NaMoAl2F6 in Fm-3m, on the lattice of NaMoTl2F6
functional: PBEsol
remark: without LO-TO splitting
highest zone-center phonon frequency: 519 cm⁻¹

Ca2Au3Ga in Pmm2
functional: PBEsol
remark: without LO-TO splitting
highest zone-center phonon frequency: 210 cm⁻¹